MgBe2P2 [P-3m1] / PBEsol+D3 / unit cell volume (Z = 1) 68.92 Å³